Computed values

Formula, Space group, Method, Result
ZnTe, P6422, BEEF-vdW, volume of the conventional unit cell (Z = 3) 164.3 Å³; volume per atom 27.39 Å³
Pd2Hf, P6/mmm, HISS, volume of the conventional unit cell (3 atoms) 51.23 Å³
GaPd2, Pnma, PBE0, volume of the conventional unit cell (12 atoms) 175.9 Å³
NpBa2Na3Se6, C2/m, r²SCAN+rVV10, volume of the conventional unit cell 703.4 Å³; number of atoms in the cell 24; volume per atom 29.31 Å³